Calculated properties

Within r2SCAN, monoclinic Ba4RhAsBrCl (P2/m) is found to have a d_min(Rh–first shell) of 3.056 Å and a longest Rh bond length in the first coordination shell of 3.124 Å.